Formula, Symmetry, Functional, Remark, Total magnetic moment [μB/formula unit]
NaNi3AlO8, P-3m1, r2SCAN+rVV10, -, 0.00
La2CuO3F2, Cccm, DFT-r2SCAN, -, 0.00
Cs2GeF6, Fm-3m, DFT-r2SCAN, -, 0.00
SrRh2O4, Pnma, DFT-r2SCAN, -, 0.00
SmAgS2, R-3m, r2SCAN+rVV10, 4f moments left out, 0.00
La2NiO4, Fmmm, DFT-PBEsol, -, 0.00
CoCu2, P2/m, DFT-PBEsol, another spin order may be lower, 1.61
Sc6Hf3Ge2C6, C2/m, DFT-r2SCAN, -, 0.00
1T-CrTe2, -, vdW-DF-cx, the magnetic order is undecided, 2.44
Ag3InGa2Se6, I-4, r2SCAN+rVV10, -, 0.00
YMg2Rh3, P-3m1, DFT-r2SCAN, -, 0.00
FePt4AgGa2, P4/mmm, DFT-r2SCAN, not the ground state, 3.72
Rb2KCrF7, P4/mbm, DFT-r2SCAN, another spin order may be lower, 2.00
Cs4Br9Cl3, Pmn2_1, r2SCAN+rVV10, -, 0.00
EuRhAs, I41md, DFT-r2SCAN, -, 0.00
Gd2SnO2Cl4, P-3m1, r2SCAN+rVV10, -, 0.00